Computed values

## C1 Cs1 F1 O3 Pb1 (P-6m2, hexagonal)
DD-r²SCANH results
computed lowest direct bandgap: 6.481 eV

## tetragonal TeO2 (101) on a tetragonal HgCdTe2 (001) [zincblende (100)] substrate
r²SCAN+rVV10 results
W_sep: 0.36 J m-2
minimum interfacial distance: 2.48 Å

## Ge1 S4 Se4 V4 (F-43m, cubic)
r²SCAN results
modulus of the sulfur nuclear quadrupole coupling e²Qq/h: 21.0 MHz
highest S NQR frequency: 10.5 MHz

## Na2NiO2 (Cmc21), at 300 K
r²SCAN+U results
median v_g (heat carriers, lowest-κ direction): 2.3 km/s
median relaxation time of heat-carrying phonons along the lowest-κ direction: 3.2 ps

## Cu1 Hf1 Pd1 Ti1 (P4mm, tetragonal), (1 1 0) slab, 6.8 Å thick
r²SCAN results
mean NN distance: 2.609 Å
z_max − z_min of the slab's atomic positions: 4.588 Å
shortest interatomic distance: 2.510 Å

## Mo3 Nb4 Ni1 (Pmmm, orthorhombic)
PBEsol results
elastic Debye temperature θ_D: 376.8 K

## Al4 Fe2 Mn1 (R-3m, rhombohedral)
PBEsol results
remark: not the ground state
net spin moment: 0.72 μB per atom

## Ag1 Al3 As2 Se2 (P-4m2, tetragonal), T = 300 K
r²SCAN results
frequency at 50% cumulative lattice thermal conductivity for 100 nm grains: 90 1/cm
frequency at 90% cumulative lattice thermal conductivity for 100 nm grains: 352 1/cm

## Cl2 Cu1 N4 S4 (Pnma, orthorhombic)
r²SCAN+rVV10 results
electric field gradient (EFG) V_zz at copper nuclei: -14.3 ×10²¹ V/m²
Cu quadrupolar asymmetry parameter η_Q: 0.03
modulus of the copper nuclear quadrupole coupling e²Qq/h: 76.3 MHz
highest Cu NQR frequency: 38.1 MHz

## Cl6 Cs2 K1 Rb3 (C2/m, monoclinic)
HSE06 results
computed band gap: 6.30 eV

## Cr1 Cs2 Fe1 S4 (Fddd, orthorhombic)
r²SCAN+rVV10 shifted to the HSE06 gap results
real part of the refractive index for E ∥ a at 589 nm: 2.82
refractive index n_b at 589 nm: 2.24
n_c(589 nm): 2.25

## Al1 Cu2 Sr2 (Immm, orthorhombic)
HSE12s results
lowest zone-center optical phonon frequency (negative if imaginary): 90.04 1/cm

## P2 Rb2 Sn1 (Ibam, orthorhombic)
r²SCAN+rVV10 results
conduction-band effective mass: 1.10 m_0

## Ag1 Cu1 Zn2 (I-4m2, tetragonal), (1 0 0) slab, 7.4 Å thick
PBEsol results
remark: doubtful
work function: 4.36 eV

## CaFe2O4-type strontium scandate, T = 600 K
r²SCAN results
median v_g (heat carriers, lowest-κ direction): 3.3 km/s
median relaxation time of heat-carrying phonons along the lowest-κ direction: 6.3 ps

## C26H34N2O4S4 (P-1, triclinic)
r²SCAN+rVV10 results
Bader partial charge averaged over C sites: 0.14 e
Bader partial charge averaged over H sites: 0.04 e
Bader partial charge averaged over O sites: -1.19 e
Bader partial charge averaged over N sites: -0.59 e
Bader partial charge averaged over S sites: 0.21 e

## Se8 V3 W1 (Cm, monoclinic), T = 600 K
r²SCAN+rVV10 results
median MFP of heat-carrying phonons: 40 nm
median group velocity v_g of the heat carriers: 2.4 km/s
median heat-carrier lifetime: 15 ps

## Au1 In1 Rh2 Sc4 (R-3m, rhombohedral)
r²SCAN results
Sc 3d contribution to N(E_F) in states per eV per Sc atom: 0.63
Rh 4d contribution to N(E_F) in states per eV per Rh atom: 0.57
Au 5d contribution to N(E_F) in states per eV per Au atom: 0.17
In 5s contribution to N(E_F) in states per eV per In atom: 0.042
In 5p contribution to N(E_F) in states per eV per In atom: 0.68

## Cu1 In1 Mg1 Te3 (Cm, monoclinic)
r²SCAN and r²SCAN+rVV10 results
high-frequency dielectric constant ε_∞: 8.46
ε_ion: 2.27
refractive index (RI): 2.91
Δn: 0.050
below-bandgap Fresnel reflectance: 0.238
clamped-ion polarisability: 31.7 Å³ per formula unit

## In1 S3 Sc1 (P21/m, monoclinic)
r²SCAN+rVV10 results
vibrational free energy F_vib at T = 50 K: 38 meV atom⁻¹
vibrational free energy F_vib at T = 100 K: 34 meV atom⁻¹
vibrational free energy F_vib at T = 200 K: 16 meV atom⁻¹
vibrational free energy F_vib at T = 298 K: -11 meV atom⁻¹
vibrational free energy F_vib at T = 600 K: -136 meV atom⁻¹
vibrational free energy F_vib at T = 1000 K: -361 meV atom⁻¹

## Zr5CdPb3 (P63/mcm)
r²SCAN results
density of states at the Fermi level with spin-orbit coupling: 0.67 per eV per atom

## VO2F (Pnma), electrons
r²SCAN+SOC results
thermoelectric power (TEP) at 600 K with doping of 1e+18 per cubic centimetre: -802 μV/K
thermoelectric power (TEP) at 600 K with doping of 1e+19 per cubic centimetre: -604 μV/K
thermoelectric power (TEP) at 600 K with doping of 1e+20 per cubic centimetre: -406 μV/K
thermoelectric power (TEP) at 600 K with doping of 1e+21 per cubic centimetre: -216 μV/K

## Li7TaO6 (R3), -2.25% biaxial strain in the (11-20) plane
HSE06+BSE results
lowest direct exciton binding energy: 1.853 eV
lowest dipole-allowed exciton energy: 4.772 eV
n_BSE(589 nm): 1.955

## Fe1 Ga3 La4 O12 (P-1, triclinic), T = 600 K
r²SCAN+U results
median MFP of heat-carrying phonons: 16 nm
median group velocity v_g of the heat carriers: 3.0 km/s
median heat-carrier lifetime: 5.2 ps

## melt-quenched amorphous Si30.4Al6.5B3.6O26.8N32.7
r²SCAN+rVV10 results
remark: a learned potential made the glass
harmonic heat capacity at 100 K: 0.200 J/g·K
harmonic heat capacity at 150 K: 0.356 J/g·K
harmonic heat capacity at 200 K: 0.498 J/g·K
harmonic heat capacity at 250 K: 0.620 J/g·K
harmonic heat capacity at 300 K: 0.724 J/g·K
harmonic heat capacity at 400 K: 0.882 J/g·K

## Pt1 Se4 Sn1 (P2/m, monoclinic), hole-type charge carriers
r²SCAN+SOC results
remark: The undoped crystal's own electrons and holes change the coefficient by 10 μV/K or more up to 10¹⁸ per cm³ at 600 K and up to 10¹⁹ at 900 K, and the second set's often at heavier doping and lower temperature too. Those values hang on the gap, and on giving electrons and holes the same relaxation time. r2SCAN usually makes a gap too narrow. HSE06 gives these bands a gap of 0.86 eV
maximum power factor per unit relaxation time (PF/τ) at 300 K: 5.0 ×10¹⁰ W/(m K² s)
maximum power factor per unit relaxation time (PF/τ) at 600 K: 13 ×10¹⁰ W/(m K² s)
maximum power factor per unit relaxation time (PF/τ) at 900 K: 22 ×10¹⁰ W/(m K² s)

## Hf2 N4 Nb1 V1 (P-1, triclinic), P-1-type order, 80% pairs of dissimilar atoms
PET-MAD-S 1.6 (machine-learned potential) results
transverse sound velocity v_t of the polycrystalline aggregate: 3.541 km/s
elastic Debye temperature θ_D: 530.0 K

## wurtzite boron phosphide (P63mc, hexagonal), (10-10) slab, 16.5 Å thick
HSE06@PBE results
conduction band minimum below the vacuum level: 4.09 eV

## Mn3 Pt1 (P-4m2, tetragonal)
r²SCAN results
wavelength of the reflectance dip: 600 nm
reflectivity at the dip: 47 %

## Pt2Sb (Cmc21)
r²SCAN results
L*: 85
colour parameter a*: -1
yellowness (b*): 2
C*: 2

## I6 Mg2 Sc1 (C2/m, monoclinic)
HSE06 results
size of the largest magnetic moment inside any scandium atomic sphere: 0.73 μ_B

## TaNbNiP (P21/m)
r²SCAN results
C46: -17.6 GPa